With r2SCAN, we obtain for La8Ga2Al (space group C2/m) a unit-cell volume of 697.8 Å³ and a number of formula units Z of 2.